Simulation summary

compound, symmetry, method, average nearest-neighbor distance at the 4-coordinate Pb site [angstrom]
PbSi7C2, "Cm, no. 8", r2SCAN, 2.424